HfNiGa [P-62m], (11-21) surface by the study of adsorption in HSE06 (starting from r²SCAN's structures) (remark: on one of two sides that nearly tie) => adsorption energy of O by HSE06 -2.35 eV, adsorption energy of N by HSE06 -1.79 eV, adsorption energy of N less that of O by HSE06 0.564 eV
Na on an AlSb(001) substrate by r²SCAN with HSE06 band edges (remark: this method failed a lab check: a barrier's change between two contacts on one III–V crystal; this method failed a lab check: a barrier's change between two nitrides or other such compounds on Si or Ge) => electron barrier 0.874 eV, hole barrier 0.697 eV